DFT results

compound, space group, functional, remark, result
UNi2P2O10, P-1, PBEsol+SOC, -, total magnetic moment per formula unit 0.01 μB
nickel stannate, R-3, r²SCAN, other calculations of this phase find no net moment, net moment 2.0 μB/formula unit
strontium metatantalate, P4/mmm, PBE, -, total magnetic moment 0.00 μB per formula unit
Na3InCl6, P-31c, r²SCAN+rVV10, -, total spin moment per formula unit 0.00 μB